Calculated properties

LiRuF$_{6}$ (P312, no. 149), +2.4% equibiaxial strain in (0001) by MS2 -> magnetic moment 0.38 μ_B/atom
La$_{2}$CuGe$_{3}$ (Fmmm, no. 69) by r2SCAN -> reflectivity for light of wavelength 450 nm 45 %, reflectivity for light of wavelength 550 nm 45 %, reflectivity for light of wavelength 633 nm 51 %, reflectivity for light of wavelength 650 nm 52 %
Zr$_{2}$IrGe (P2$_{1}$/m, no. 11), Ir-193 Moessbauer spectrometry by r2SCAN -> Ir isomer shift relative to Ir metal 2.11 mm/s
Cd2OS (I-42d), (001) surface, ending in half a plane of Cd over OS, from the bulk band edges by r2SCAN -> surface electron affinity 5.02 eV
Ba$_{2}$MgP$_{2}$ (Pnma, no. 62) by r2SCAN -> ΔE$_{f}$ -1.12 eV per atom
ScCuSi (P-62m) by r2SCAN -> CIE L* 75, CIELAB a* 0.00, b* coordinate in CIELAB colour space 2, chroma (C*$_{ab}$) 2
Mg$_{3}$Zn$_{3}$S$_{2}$Se$_{4}$ (Cm, no. 8), +1% strain applied along the [010] axis by HSE06 (remark: without LO-TO splitting) -> highest-frequency Γ mode without LO–TO splitting 344 1/cm
Ca$_{2}$Au$_{3}$Zn (Cm, no. 8) by r2SCAN -> stiffness matrix element C$_{11}$ 91.4 GPa, stiffness matrix element C$_{12}$ 67.0 GPa, stiffness matrix element C$_{13}$ 53.0 GPa, stiffness matrix element C$_{22}$ 115 GPa, stiffness matrix element C$_{23}$ 61.4 GPa, stiffness matrix element C$_{33}$ 94.8 GPa
Na$_{3}$Ca$_{2}$TaO$_{6}$ (Fddd, no. 70), Cl substituting for O (Cl$_\text{O}$) (site 1 of 2), 1/12 substitution by B3LYP -> calculated largest eigenvalue gap in the neighborhood of the Fermi level 4.118 eV, calculated E$_{gap}$ (HOMO-LUMO) 1.417 eV, net spin magnetisation per cell 1 Bohr magnetons
BaAl$_{2}$S$_{4}$ (barium aluminum sulfide) (Cccm, no. 66), T = 600 K by r²SCAN+rVV10 -> median group velocity of heat-carrying phonons along the direction of highest thermal conductivity 2.9 km/s, median phonon lifetime (heat-carrying modes, κ$_{max}$ direction) 2.3 ps
V$_{3}$AlC (Pnma, no. 62) by r2SCAN -> ΔE$_{f}$ -0.39 eV per atom
KAgSn$_{2}$Cl$_{6}$ (P1, no. 1) by r²SCAN+rVV10 -> ΔE$_{hull}$ 55 meV atom⁻¹, E$_{coh}$ 3.19 eV per atom, density ρ 3.58 g/cm³, E$_{form}$ (SOC) -1.294 eV per atom
Li$_{3}$NpO$_{4}$ (Fmmm, no. 69) by SevenNet-l3i5 (machine-learned potential) -> polycrystalline shear modulus in the Voigt-Reuss-Hill approximation 46.78 GPa, modulus of elasticity (Hill average) 119.1 GPa, Hill-averaged Poisson ratio 0.273, polycrystalline longitudinal sound velocity 4.880 km/s, transverse wave speed c$_{T}$ in a polycrystalline solid 2.728 km/s, Debye temperature from elastic wave velocities 411.2 K
Ca2BrCl3 (C2/m) by r²SCAN+rVV10 -> mean net atomic charge of Ca from Bader analysis 1.59 e, mean net atomic charge of Br from Bader analysis -0.77 e, mean net atomic charge of Cl from Bader analysis -0.81 e
AgZn on ZnO(0001) by r²SCAN with HSE06 band edges (remark: this method failed its lab check) -> Schottky barrier height for electrons -0.14 eV, Schottky barrier height for holes 2.63 eV
4H-carborundum, defect pair of Ga substituting for Si and Si on the C site (Ga$_\text{Si}$–Si$_\text{C}$) by r2SCAN (remark: Ga_Si–Si_C(+5) can rearrange into a lower defect; Ga_Si–Si_C(+5) may not be converged; Ga_Si–Si_C can rearrange into a lower defect) -> metastable E(+5/+4) - E$_{VBM}$ 0.07 eV
CsAuThTe$_{3}$ (Cmcm, no. 63) by r²SCAN+rVV10 -> volume per atom 36.2 A^3/atom
La$_{2}$Ni$_{3}$Ru (R$\bar{3}$m, no. 166) by r2SCAN -> nearest-neighbour Ni–Ni distance 2.57 Å, shortest Ni–Ru bond length 2.65 Å, shortest La–Ru bond length 3.02 Å
TlNi$_{2}$Se$_{2}$ (I4/mmm, no. 139) by r2SCAN -> magnetic moment 0.00 μ_B/atom
alphaII-oxovanadium(V) phosphate, H in an interstitial position (H$_\text{i}$) by r²SCAN+rVV10 with HSE06 band edges (remark: further charges may be stable) -> number of unpaired electrons (q = +1) 0.00, number of unpaired electrons (q = 0) 1
Cr$_{2}$Co$_{9}$Ni (P4/mmm, no. 123) by r2SCAN -> volume magnetization μ$_{0M}$ 0.73 T, spin polarisation P(E$_{F}$) -81 %
CaGa$_{2}$S$_{4}$ (calcium gallium sulfide) (Cccm, no. 66) by r2SCAN -> static dielectric constant κ 10.6; vs lab value: CaGa2S4 (orthorhombic, Fddd): static permittivity 15
La$_{3}$Ni$_{2}$Si$_{2}$ (Immm, no. 71) by r2SCAN -> PDOS(E$_{F}$) of lanthanum 5d orbitals per eV per atom of La 0.78, PDOS(E$_{F}$) of lanthanum 4f orbitals per eV per atom of La 0.077, PDOS(E$_{F}$) of nickel 3d orbitals per eV per atom of Ni 0.63, PDOS(E$_{F}$) of silicon 3p orbitals per eV per atom of Si 0.54
LaSe$_{2}$Br$_{2}$ (P$\bar{1}$, no. 2) by r²SCAN+rVV10 -> hole effective mass along [011] 0.23 m_0
Ba3YIr2O9 (P63/mmc), (0001) surface, ending in BaO3 over Ir by r2SCAN -> WF 4.21 eV
Ca$_{3}$YSn$_{12}$ (P4/mmm, no. 123) by r2SCAN -> plasma frequency ω$_{p}$ 4.89 eV, root-mean-square Fermi velocity 8.15 ×10⁵ m/s, electrical resistivity times electron MFP 18.1 ×10⁻¹⁶ Ω m², minimum plasma frequency 4.88 eV, maximum Drude plasma frequency 4.89 eV, product of bulk resistivity and mean free path (ρ$_{0λ}$) along the optimal axis 18.0 ×10⁻¹⁶ Ω m²
Ag$_{2}$Mg$_{2}$F$_{7}$ (Fd$\bar{3}$m, no. 227) by r2SCAN -> magnetic moment 0.09 μ_B/atom
YRh$_{4}$Ge$_{6}$ (I$\bar{4}$2m, no. 121) by r2SCAN -> plasma energy ħω_p 3.0 eV, root-mean-square Fermi velocity 0.44 ×10⁶ m/s, logarithmic average phonon frequency ω$_{log}$ 12 meV, λ-weighted rms phonon frequency √⟨ω²⟩ 16 meV, electron-phonon coupling constant λ times mean square phonon energy 140 meV², phonon energy ħω where cumulative λ(ω) reaches λ/2 13 meV
DySCl (P2$_{1}$/c, no. 14) by r2SCAN -> electric field gradient V$_{zz}$ at S 1.01 ×10²¹ V/m², asymmetry parameter of the electric field gradient at S 0.82, S NQCC (absolute value) 1.70 MHz, S NQR frequency ν$_{NQR}$ (highest line) 0.942 MHz, electric field gradient V$_{zz}$ at Cl -5.82 ×10²¹ V/m², asymmetry parameter of the electric field gradient at Cl 0.75
tetragonal anhydrous beryllium sulfate by r2SCAN -> electron self-trapping energy at a metal or metalloid site 0.00 eV
rock-salt cerium(III) nitride, +0.5% equibiaxial strain in (111) by LDA -> DOS within ~0.2 eV of E$_{F}$ 1.423 states/eV per atom, average v$_{F}$ 2.011 10⁵ m/s
ScCo$_{5}$Ga$_{7}$ (Imm2, no. 44) by r2SCAN -> magnetic moment 0.48 μ_B/atom